1. Mn6Si2B (P-62m, #189): r2SCAN meta-GGA volume 11.2 Å³/atom
2. AgDyPbCl6 (P-31c, #163): r2SCAN+rVV10 volume 27.9 Å³/atom
3. Np2ScTl3Te6 (C2/m, #12): r2SCAN+rVV10 volume 34.2 Å³/atom
4. Ba2Pb(AsO4)2 (R-3m): r2SCAN meta-GGA volume 15.4 Å³/atom
5. RhNiTa6 (Pm-3, #200): r2SCAN meta-GGA volume 16.6 Å³/atom
6. GeSi5C2 (Amm2, #38), 4.5 GPa: DFT-LDA volume 14.3 Å³/atom
7. Pt4Ge3Te5 (P1, #1), treated as non-magnetic: r2SCAN+rVV10 volume 21.6 Å³/atom
8. K4H2ClBr (P2/m, #10), (001)-plane biaxial strain: -1.5%: r2SCAN meta-GGA volume 28.0 Å³/atom